Task: estimate the r2SCAN result for Ac3NpN4 (actinium neptunium nitride) [Pmn2_1].
Answer: energy above the ground-state hull 3 meV atom⁻¹, cohesive energy 5.62 eV atom⁻¹, DOS at EF 0.13 per eV per atom, Sommerfeld constant without mass enhancement 2.48 mJ/(mol K²), calculated density 8.70 g/cm^3 and ΔHf (incl. SOC) -1.358 eV atom⁻¹

Q: What does r2SCAN give for Ca3Cu2Sb3 (calcium copper antimonide) [Cmcm]?
A: The energy above the ground-state hull is 91 meV atom⁻¹, the cohesive energy is 3.49 eV atom⁻¹, the DOS at EF is 0.27 per eV per atom, the Sommerfeld constant without mass enhancement is 5.12 mJ/(mol K²), the calculated density is 5.20 g/cm^3 and the ΔHf (incl. SOC) is -0.777 eV atom⁻¹.

Task: estimate the r2SCAN result for BaIn2Ge (barium indium germanide) [Cmcm].
Answer: energy above the ground-state hull 92 meV atom⁻¹, cohesive energy 3.14 eV atom⁻¹, DOS at EF 0.33 per eV per atom, Sommerfeld constant without mass enhancement 3.16 mJ/(mol K²) and calculated density 6.05 g/cm^3

Q: What does r2SCAN give for Nb3Cu2N [P4132]?
A: The energy above the ground-state hull is 43 meV atom⁻¹, the cohesive energy is 5.82 eV atom⁻¹, the DOS at EF is 0.73 per eV per atom, the Sommerfeld constant without mass enhancement is 10.26 mJ/(mol K²) and the calculated density is 8.53 g/cm^3.

Task: estimate the r2SCAN result for RbKPaO4 (rubidium potassium protactinium oxide) [I4mm].
Answer: energy above the ground-state hull 99 meV atom⁻¹, cohesive energy 5.42 eV atom⁻¹, DOS at EF 0.22 per eV per atom, Sommerfeld constant without mass enhancement 3.64 mJ/(mol K²), calculated density 5.21 g/cm^3 and ΔHf (incl. SOC) -2.702 eV atom⁻¹

Task: estimate the r2SCAN result for the La-Pt-Zn compound LaPtZn [P-62m].
Answer: energy above the ground-state hull 9 meV atom⁻¹, cohesive energy 4.66 eV atom⁻¹, DOS at EF 0.71 per eV per atom, Sommerfeld constant without mass enhancement 5.01 mJ/(mol K²), calculated density 10.16 g/cm^3 and ΔHf (incl. SOC) -0.942 eV atom⁻¹

Q: What does r2SCAN give for Y3Au4 [R-3]?
A: The energy above the ground-state hull is 10 meV atom⁻¹, the cohesive energy is 4.65 eV atom⁻¹, the DOS at EF is 0.45 per eV per atom, the Sommerfeld constant without mass enhancement is 7.49 mJ/(mol K²), the calculated density is 11.2 g/cm^3 and the ΔHf (incl. SOC) is -0.958 eV atom⁻¹.

Task: estimate the r2SCAN result for Fe2GeLaP [I4mm].
Answer: energy above the ground-state hull 110 meV atom⁻¹, cohesive energy 4.76 eV atom⁻¹, DOS at EF 0.31 per eV per atom, Sommerfeld constant without mass enhancement 3.65 mJ/(mol K²) and calculated density 6.78 g/cm^3

Q: What does r2SCAN give for the Cu-Ag compound Cu3Ag [P-1]?
A: The energy above the ground-state hull is 97 meV atom⁻¹, the cohesive energy is 3.54 eV atom⁻¹, the DOS at EF is 0.27 per eV per atom, the Sommerfeld constant without mass enhancement is 2.56 mJ/(mol K²) and the calculated density is 9.57 g/cm^3.

Q: What does r2SCAN give for Ba3Zn2Ge2 (barium zinc germanide) [C2/m]?
A: The energy above the ground-state hull is 88 meV atom⁻¹, the cohesive energy is 2.88 eV atom⁻¹, the DOS at EF is 0.51 per eV per atom, the Sommerfeld constant without mass enhancement is 8.47 mJ/(mol K²) and the calculated density is 5.23 g/cm^3.

Q: What does r2SCAN give for the Ti-V-In compound Ti2VIn [P4/mmm]?
A: The energy above the ground-state hull is 0.0 meV atom⁻¹, the cohesive energy is 4.30 eV atom⁻¹, the DOS at EF is 0.67 per eV per atom, the Sommerfeld constant without mass enhancement is 6.36 mJ/(mol K²) and the calculated density is 6.24 g/cm^3.

Q: What does r2SCAN give for LaNiAs [P-6m2]?
A: The energy above the ground-state hull is 52 meV atom⁻¹, the cohesive energy is 4.99 eV atom⁻¹, the DOS at EF is 0.32 per eV per atom, the Sommerfeld constant without mass enhancement is 2.28 mJ/(mol K²) and the calculated density is 7.34 g/cm^3.

Q: What does r2SCAN give for TiCrIr2B2 (titanium chromium iridium boride) [P-62m]?
A: The energy above the ground-state hull is 46 meV atom⁻¹, the cohesive energy is 6.46 eV atom⁻¹, the DOS at EF is 0.31 per eV per atom, the Sommerfeld constant without mass enhancement is 4.38 mJ/(mol K²), the calculated density is 12.41 g/cm^3 and the ΔHf (incl. SOC) is -0.658 eV atom⁻¹.

Q: What does r2SCAN give for Sc4Zr2Sn3C3 [C2/c]?
A: The energy above the ground-state hull is 3 meV atom⁻¹, the cohesive energy is 5.84 eV atom⁻¹, the DOS at EF is 0.30 per eV per atom, the Sommerfeld constant without mass enhancement is 8.4 mJ/(mol K²), the calculated density is 5.75 g/cm^3 and the ΔHf (incl. SOC) is -0.830 eV atom⁻¹.

Task: estimate the r2SCAN+U result for Mn2Cm2O7 [Fd-3m].
Answer: energy above the ground-state hull 19 meV atom⁻¹, DOS at EF 0.02 per eV per atom, Sommerfeld constant without mass enhancement 0.06 ×10⁻⁴ k_B/K per atom, calculated density 9.15 g/cm^3, total magnetic moment 20 μB per formula unit and ΔHf (incl. SOC) -2.699 eV atom⁻¹

Task: estimate the r2SCAN result for EuMgZnAs2 [P3m1].
Answer: energy above the ground-state hull 0.0 meV atom⁻¹, cohesive energy 3.21 eV atom⁻¹, DOS at EF 0.07 per eV per atom, Sommerfeld constant without mass enhancement 0.80 mJ/(mol K²) and calculated density 5.69 g/cm^3

Task: estimate the r2SCAN result for YPd3AuB (yttrium palladium gold boride) [P6/mmm].
Answer: energy above the ground-state hull 16 meV atom⁻¹, cohesive energy 4.99 eV atom⁻¹, DOS at EF 0.37 per eV per atom, Sommerfeld constant without mass enhancement 5.28 mJ/(mol K²), calculated density 10.46 g/cm^3 and ΔHf (incl. SOC) -0.654 eV atom⁻¹

Task: estimate the r2SCAN result for the Mg-Zr-In compound Mg3Zr2In3 [Pmmm].
Answer: energy above the ground-state hull 0.0 meV atom⁻¹, cohesive energy 3.30 eV atom⁻¹, DOS at EF 0.34 per eV per atom, Sommerfeld constant without mass enhancement 6.48 mJ/(mol K²) and calculated density 5.82 g/cm^3

Task: estimate the r2SCAN result for YMn4Se8 (yttrium manganese selenide) [R-3m].
Answer: energy above the ground-state hull 62 meV atom⁻¹, cohesive energy 3.83 eV atom⁻¹, DOS at EF 0.36 per eV per atom, Sommerfeld constant without mass enhancement 10.9 mJ/(mol K²) and calculated density 4.93 g/cm^3

Task: estimate the r2SCAN result for AgSc2S4 (silver scandium sulfide) [Fd-3m].
Answer: energy above the ground-state hull 75 meV atom⁻¹, cohesive energy 4.78 eV atom⁻¹, DOS at EF 0.41 per eV per atom, Sommerfeld constant without mass enhancement 6.79 mJ/(mol K²) and calculated density 3.56 g/cm^3

Q: What does r2SCAN give for La3Ag2Zn [P4/mmm]?
A: The energy above the ground-state hull is 2 meV atom⁻¹, the cohesive energy is 3.46 eV atom⁻¹, the DOS at EF is 0.78 per eV per atom, the Sommerfeld constant without mass enhancement is 11.04 mJ/(mol K²) and the calculated density is 7.08 g/cm^3.

Q: What does r2SCAN give for YHfRh2 [P4/mmm]?
A: The energy above the ground-state hull is 72 meV atom⁻¹, the cohesive energy is 6.18 eV atom⁻¹, the DOS at EF is 0.64 per eV per atom, the Sommerfeld constant without mass enhancement is 6.00 mJ/(mol K²), the calculated density is 10.65 g/cm^3 and the ΔHf (incl. SOC) is -0.840 eV atom⁻¹.

Q: What does r2SCAN give for NSb3Zr5 [P6_3/mcm]?
A: The energy above the ground-state hull is 30 meV atom⁻¹, the cohesive energy is 5.59 eV atom⁻¹, the DOS at EF is 0.63 per eV per atom, the Sommerfeld constant without mass enhancement is 13.50 mJ/(mol K²), the calculated density is 7.82 g/cm^3 and the ΔHf (incl. SOC) is -1.048 eV atom⁻¹.

Q: What does r2SCAN give for the Mo-Cr-Ga compound Mo5CrGa2 [P-4m2]?
A: The energy above the ground-state hull is 59 meV atom⁻¹, the cohesive energy is 4.77 eV atom⁻¹, the DOS at EF is 0.45 per eV per atom, the Sommerfeld constant without mass enhancement is 8.56 mJ/(mol K²) and the calculated density is 9.48 g/cm^3.

Task: estimate the r2SCAN result for the Nb-Pt-Ga compound Nb9Pt4Ga [I4/mcm].
Answer: energy above the ground-state hull 14 meV atom⁻¹, cohesive energy 6.48 eV atom⁻¹, DOS at EF 0.73 per eV per atom, Sommerfeld constant without mass enhancement 24.2 mJ/(mol K²), calculated density 11.78 g/cm^3 and ΔHf (incl. SOC) -0.527 eV atom⁻¹

Task: estimate the r2SCAN result for LaInB12 (lanthanum indium boride) [Fm-3m].
Answer: energy above the ground-state hull 85 meV atom⁻¹, cohesive energy 5.99 eV atom⁻¹, DOS at EF 0.07 per eV per atom, Sommerfeld constant without mass enhancement 2.2 mJ/(mol K²) and calculated density 4.30 g/cm^3

Task: estimate the r2SCAN result for the Gd-U-Ir compound GdUIr2 [P2_1/m].
Answer: energy above the ground-state hull 0.0 meV atom⁻¹, cohesive energy 6.73 eV atom⁻¹, DOS at EF 0.67 per eV per atom, Sommerfeld constant without mass enhancement 6.36 mJ/(mol K²), calculated density 15.09 g/cm^3 and ΔHf (incl. SOC) -0.808 eV atom⁻¹

Task: estimate the r2SCAN result for TiMoB2 (titanium molybdenum boride) [Pmc2_1].
Answer: energy above the ground-state hull 7 meV atom⁻¹, cohesive energy 6.53 eV atom⁻¹, DOS at EF 0.16 per eV per atom, Sommerfeld constant without mass enhancement 1.48 mJ/(mol K²) and calculated density 6.68 g/cm^3

Task: estimate the r2SCAN result for Co2CrGe [Fm-3m].
Answer: energy above the ground-state hull 0.0 meV atom⁻¹, cohesive energy 4.30 eV atom⁻¹, DOS at EF 0.49 per eV per atom, Sommerfeld constant without mass enhancement 4.60 mJ/(mol K²) and calculated density 8.75 g/cm^3

Q: What does r2SCAN give for NS2V6 [C2/m]?
A: The energy above the ground-state hull is 147 meV atom⁻¹, the cohesive energy is 5.11 eV atom⁻¹, the DOS at EF is 0.71 per eV per atom, the Sommerfeld constant without mass enhancement is 15.12 mJ/(mol K²) and the calculated density is 5.98 g/cm^3.

Q: What does r2SCAN give for ThCuSb (thorium copper antimonide) [P-6m2]?
A: The energy above the ground-state hull is 38 meV atom⁻¹, the cohesive energy is 4.82 eV atom⁻¹, the DOS at EF is 0.18 per eV per atom, the Sommerfeld constant without mass enhancement is 1.26 mJ/(mol K²), the calculated density is 9.88 g/cm^3 and the ΔHf (incl. SOC) is -0.696 eV atom⁻¹.

Task: estimate the r2SCAN result for MnNi12Ga3 [P4/mmm].
Answer: energy above the ground-state hull 5 meV atom⁻¹, cohesive energy 4.48 eV atom⁻¹, DOS at EF 0.54 per eV per atom, Sommerfeld constant without mass enhancement 20.5 mJ/(mol K²) and calculated density 9.05 g/cm^3